Crystal; Symmetry; Functional; Remark; Result
K2HgSn; Cmcm, #63; r²SCAN; -; net magnetic moment μ 0.00 Bohr magnetons per atom
AuGaSSe; Cm; PBEsol+D3(BJ); doubtful; density of states N(E) averaged over approximately EF ± 0.2 eV 0.151 states/eV per atom
Zr2CdN; P63/mmc; phonons alone in PBEsol, at 300 K; -; 300 K mean free path of conduction electrons 7.5 nm
Rh3In3Ge4; Im-3m, #229; r²SCAN; -; E_form -0.40 eV/atom